Calculated properties

According to r2SCAN+rVV10, harmonic, actinium oxide (AcO) (space group No. 164) has a lowest zone-centre optical mode frequency calculated with r2SCAN (negative if imaginary) of 16 cm⁻¹, a largest vibrational wavenumber at the Brillouin-zone centre (r2SCAN, LO shift omitted) of 484 cm⁻¹, a r2SCAN frequency of the softest cell-doubling mode (imaginary shown as negative) of 7 cm⁻¹, a largest imaginary phonon frequency (r2SCAN, given as negative, 0 if none) of 0 cm⁻¹, a highest r2SCAN phonon frequency of 500 cm⁻¹ and a mean phonon wavenumber at the r²SCAN level of 204 cm⁻¹.
At the r2SCAN, harmonic level, marcasite-type RuAs2 (space group Pnnm) shows a lowest zone-centre optical mode frequency calculated with r2SCAN (negative if imaginary) of 134 cm⁻¹, a largest vibrational wavenumber at the Brillouin-zone centre (r2SCAN, LO shift omitted) of 302 cm⁻¹, a r2SCAN frequency of the softest cell-doubling mode (imaginary shown as negative) of 83 cm⁻¹, a largest imaginary phonon frequency (r2SCAN, given as negative, 0 if none) of 0 cm⁻¹, a highest r2SCAN phonon frequency of 311 cm⁻¹ and a mean phonon wavenumber at the r²SCAN level of 209 cm⁻¹.
At the r2SCAN, harmonic level, SrMo₂O₄(PO₄)₂ (space group No. 14) (element: Sr) shows a lowest zone-centre optical mode frequency calculated with r2SCAN (negative if imaginary) of 53 cm⁻¹, a largest vibrational wavenumber at the Brillouin-zone centre (r2SCAN, LO shift omitted) of 1133 cm⁻¹, a r2SCAN frequency of the softest cell-doubling mode (imaginary shown as negative) of 43 cm⁻¹, a largest imaginary phonon frequency (r2SCAN, given as negative, 0 if none) of 0 cm⁻¹, a highest r2SCAN phonon frequency of 1147 cm⁻¹ and a mean phonon wavenumber at the r²SCAN level of 466 cm⁻¹.